Calculated properties

When RuZn5 in Immm (element: Zn) is calculated with r²SCAN, harmonic, the first phonon band gap edge ratio from r2SCAN (upper/lower, 1 when there is no gap) is 1, the r2SCAN ZPE is 28.2 meV/atom, the r2SCAN vibrational entropy at 298 K is 213.0 J/(mol K), the average vibrational frequency of Zn (r2SCAN) is 153 cm^-1, the r²SCAN average force constant of zinc is 105 N/m and the r2SCAN rms vibrational amplitude of Zn per Cartesian direction at 0 K is 0.0456 Å.
We ran r²SCAN, harmonic on Pr2MgNiO6 in P21/c (element: Ni) and found that its first phonon band gap edge ratio from r2SCAN (upper/lower, 1 when there is no gap) is 1.09, its r2SCAN ZPE is 66.5 meV/atom, its r2SCAN vibrational entropy at 298 K is 189 J/(mol K), its average vibrational frequency of Ni (r2SCAN) is 379 cm^-1, its r²SCAN average force constant of nickel is 592 N/m and its r2SCAN rms vibrational amplitude of Ni per Cartesian direction at 0 K is 0.0314 Å.